Computed values

- Tl3Cr2USe6 (space group C2/m): r2SCAN+rVV10 average volume per atom 25.2 Å³/atom
- Nb0.267Fe0.733B (space group Cmcm), random-alloy phase: DFT (r2SCAN) average volume per atom 9.2 Å³/atom
- cubic Kr (space group Im-3m): rVV10 (remark: doubtful: two programs disagree under rVV10) average volume per atom 42.7 Å³/atom
- orthorhombic Cs2MgCd2Te4 (space group Pnma): r2SCAN+rVV10 average volume per atom 38.1 Å³/atom